Calculated properties

| crystal | symmetry | theory | ρ_calc [g cm⁻³] | E_compound − E_competing phases [meV/atom] |
|---|---|---|---|---|
| Fe2Sb2O(CO2)2F14 | P1, no. 1 | r²SCAN+U+rVV10 | 3.42 | 30 |
| Fe4Ti3O12 | P1, no. 1 | r²SCAN+U | 4.24 | 181 |